Calculated properties

r²SCAN run on Fe4Al3GaGe4 (space group I4mm) finished: cell volume = 338.5 Å³, number of formula units Z = 2
r2SCAN+rVV10 run on Ga2V3O8 (space group R-3m) finished: cell volume (hexagonal axes, Z = 3) = 411.1 Å³
r2SCAN+rVV10 run on Sr8As5Br (space group I-4) finished: cell volume (28 atoms) = 844.2 Å³
SevenNet-l3i5+D3(BJ) (machine-learned potential) run on Zr3GeO8 (space group I-42m) finished: cell volume (24 atoms) = 268.7 Å³